* trigonal Pb3TlSe3F (P3m1, no. 156): r2SCAN with spin-orbit coupling share of the conduction edge's spins on one axis in r2SCAN 80 %, spin splitting at the conduction edge in r2SCAN 35 meV, share of the valence edge's spins on one axis in r2SCAN 50 %, spin splitting at the valence edge in r2SCAN 145 meV, Rashba coefficient of the conduction edge in r2SCAN 0.90 eV Å
* rhombohedral LiNO3 (R-3c, no. 167): DFT (r2SCAN) volume 9.3 Å³/atom